DFT results

r²SCAN+rVV10 run on NbS₂Br₂ (space group No. 12) (remark: without LO-TO splitting) finished: highest optical phonon frequency at Γ = 595 cm-1
r²SCAN+rVV10 run on RbInS₂ (space group No. 15) finished: mean atoms-in-molecules (AIM) basin volume for Rb = 28.2 Å^3, mean atoms-in-molecules (AIM) basin volume for In = 18.8 Å^3, mean atoms-in-molecules (AIM) basin volume for S = 35.3 Å^3